First-principles data

spinel ZnCo₂S₄ | DFT-r2SCAN | constant-volume heat capacity (Cv, 50 K) 17.5 J/(mol K) | constant-volume heat capacity (Cv, 100 K) 62.3 J/(mol K) | constant-volume heat capacity (Cv, 200 K) 125.3 J/(mol K) | constant-volume heat capacity (Cv, 298 K) 149.1 J/(mol K) | constant-volume heat capacity (Cv, 600 K) 168.0 J/(mol K) | constant-volume heat capacity (Cv, 1000 K) 172.2 J/(mol K)
Rb₂MnTe₂ [Ibam, no. 72] | r²SCAN+rVV10 | constant-volume heat capacity (Cv, 50 K) 75.0 J/(mol K) | constant-volume heat capacity (Cv, 100 K) 105.5 J/(mol K) | constant-volume heat capacity (Cv, 200 K) 119.0 J/(mol K) | constant-volume heat capacity (Cv, 298 K) 122.0 J/(mol K) | constant-volume heat capacity (Cv, 600 K) 124.0 J/(mol K) | constant-volume heat capacity (Cv, 1000 K) 124.5 J/(mol K)
TlV₃O₆(SeO₃)₂ [P6₃, no. 173] | r²SCAN+rVV10 | constant-volume heat capacity (Cv, 50 K) 63 J/(mol K) | constant-volume heat capacity (Cv, 100 K) 140 J/(mol K) | constant-volume heat capacity (Cv, 200 K) 261 J/(mol K) | constant-volume heat capacity (Cv, 298 K) 328 J/(mol K) | constant-volume heat capacity (Cv, 600 K) 407 J/(mol K) | constant-volume heat capacity (Cv, 1000 K) 432 J/(mol K)
Sb2O3 [Pccn] | DFT-r2SCAN | constant-volume heat capacity (Cv, 50 K) 27.0 J/(mol K) | constant-volume heat capacity (Cv, 100 K) 52.0 J/(mol K) | constant-volume heat capacity (Cv, 200 K) 83.0 J/(mol K) | constant-volume heat capacity (Cv, 298 K) 100.0 J/(mol K) | constant-volume heat capacity (Cv, 600 K) 117.0 J/(mol K) | constant-volume heat capacity (Cv, 1000 K) 122.0 J/(mol K) [experimental value: heat capacity 24.23 cal/(mol K) (orthorhombic, 298 K)]
tetragonal zircon BiVO₄ [I4₁/amd, no. 141] | DFT-r2SCAN | constant-volume heat capacity (Cv, 50 K) 30.6 J/(mol K) | constant-volume heat capacity (Cv, 100 K) 62.4 J/(mol K) | constant-volume heat capacity (Cv, 200 K) 97.8 J/(mol K) | constant-volume heat capacity (Cv, 298 K) 115.8 J/(mol K) | constant-volume heat capacity (Cv, 600 K) 138.0 J/(mol K) | constant-volume heat capacity (Cv, 1000 K) 145.2 J/(mol K)
Mg₂Si [Fm-3m, no. 225] | DFT-r2SCAN | constant-volume heat capacity (Cv, 50 K) 8.7 J/(mol K) | constant-volume heat capacity (Cv, 100 K) 33.6 J/(mol K) | constant-volume heat capacity (Cv, 200 K) 59.1 J/(mol K) | constant-volume heat capacity (Cv, 298 K) 67.2 J/(mol K) | constant-volume heat capacity (Cv, 600 K) 72.9 J/(mol K) | constant-volume heat capacity (Cv, 1000 K) 74.1 J/(mol K) [experimental value: heat capacity 67.86 J/(mol K) (C1 type, 298 K)]
Na2Ho2B2TeO10 [P21/c] | DFT-r2SCAN | constant-volume heat capacity (Cv, 50 K) 48 J/(mol K) | constant-volume heat capacity (Cv, 100 K) 129 J/(mol K) | constant-volume heat capacity (Cv, 200 K) 236 J/(mol K) | constant-volume heat capacity (Cv, 298 K) 298 J/(mol K) | constant-volume heat capacity (Cv, 600 K) 374 J/(mol K) | constant-volume heat capacity (Cv, 1000 K) 403 J/(mol K)
MgHg3Te4 [P-43m] | r²SCAN+rVV10 | constant-volume heat capacity (Cv, 50 K) 111.2 J/(mol K) | constant-volume heat capacity (Cv, 100 K) 160.8 J/(mol K) | constant-volume heat capacity (Cv, 200 K) 187.2 J/(mol K) | constant-volume heat capacity (Cv, 298 K) 193.6 J/(mol K) | constant-volume heat capacity (Cv, 600 K) 198.4 J/(mol K) | constant-volume heat capacity (Cv, 1000 K) 199.2 J/(mol K)
Mg2PSe [R3m] | DFT-r2SCAN | constant-volume heat capacity (Cv, 50 K) 21.6 J/(mol K) | constant-volume heat capacity (Cv, 100 K) 54.8 J/(mol K) | constant-volume heat capacity (Cv, 200 K) 82.8 J/(mol K) | constant-volume heat capacity (Cv, 298 K) 91.2 J/(mol K) | constant-volume heat capacity (Cv, 600 K) 97.6 J/(mol K) | constant-volume heat capacity (Cv, 1000 K) 98.8 J/(mol K)
NiInCr₄S₈ [F-43m, no. 216] | DFT-r2SCAN | constant-volume heat capacity (Cv, 50 K) 50 J/(mol K) | constant-volume heat capacity (Cv, 100 K) 150 J/(mol K) | constant-volume heat capacity (Cv, 200 K) 266 J/(mol K) | constant-volume heat capacity (Cv, 298 K) 307 J/(mol K) | constant-volume heat capacity (Cv, 600 K) 337 J/(mol K) | constant-volume heat capacity (Cv, 1000 K) 344 J/(mol K)
La₄N₂Se₃ [C2/c, no. 15] | r²SCAN+rVV10 | constant-volume heat capacity (Cv, 50 K) 76.5 J/(mol K) | constant-volume heat capacity (Cv, 100 K) 141.3 J/(mol K) | constant-volume heat capacity (Cv, 200 K) 188.1 J/(mol K) | constant-volume heat capacity (Cv, 298 K) 205.2 J/(mol K) | constant-volume heat capacity (Cv, 600 K) 218.7 J/(mol K) | constant-volume heat capacity (Cv, 1000 K) 222.3 J/(mol K)
Ca₂RuO₄ [Pbca, no. 61] | DFT-r2SCAN | constant-volume heat capacity (Cv, 50 K) 16.1 J/(mol K) | constant-volume heat capacity (Cv, 100 K) 53.9 J/(mol K) | constant-volume heat capacity (Cv, 200 K) 111.3 J/(mol K) | constant-volume heat capacity (Cv, 298 K) 138.6 J/(mol K) | constant-volume heat capacity (Cv, 600 K) 163.8 J/(mol K) | constant-volume heat capacity (Cv, 1000 K) 170.8 J/(mol K)
NiGa₂Cl₈ [C2/c, no. 15] | r²SCAN+U+rVV10 | constant-volume heat capacity (Cv, 50 K) 88 J/(mol K) | constant-volume heat capacity (Cv, 100 K) 164 J/(mol K) | constant-volume heat capacity (Cv, 200 K) 230 J/(mol K) | constant-volume heat capacity (Cv, 298 K) 252 J/(mol K) | constant-volume heat capacity (Cv, 600 K) 268 J/(mol K) | constant-volume heat capacity (Cv, 1000 K) 272 J/(mol K)
C7H7CoNO6 [C2/c] | r²SCAN+rVV10 | constant-volume heat capacity (Cv, 50 K) 44 J/(mol K) | constant-volume heat capacity (Cv, 100 K) 103 J/(mol K) | constant-volume heat capacity (Cv, 200 K) 183 J/(mol K) | constant-volume heat capacity (Cv, 298 K) 244 J/(mol K) | constant-volume heat capacity (Cv, 600 K) 370 J/(mol K) | constant-volume heat capacity (Cv, 1000 K) 447 J/(mol K)
TiS [P-6m2, no. 187] | DFT-r2SCAN | constant-volume heat capacity (Cv, 50 K) 2.6 J/(mol K) | constant-volume heat capacity (Cv, 100 K) 15.6 J/(mol K) | constant-volume heat capacity (Cv, 200 K) 35.0 J/(mol K) | constant-volume heat capacity (Cv, 298 K) 42.2 J/(mol K) | constant-volume heat capacity (Cv, 600 K) 47.8 J/(mol K) | constant-volume heat capacity (Cv, 1000 K) 49.2 J/(mol K) [experimental value: TiS (P63/mmc): heat capacity 11.495 cal/(mol K) (298 K)]
HoNi4P2 [P42/mnm] | DFT-r2SCAN | constant-volume heat capacity (Cv, 50 K) 31.5 J/(mol K) | constant-volume heat capacity (Cv, 100 K) 88.9 J/(mol K) | constant-volume heat capacity (Cv, 200 K) 141.4 J/(mol K) | constant-volume heat capacity (Cv, 298 K) 158.2 J/(mol K) | constant-volume heat capacity (Cv, 600 K) 170.1 J/(mol K) | constant-volume heat capacity (Cv, 1000 K) 172.9 J/(mol K)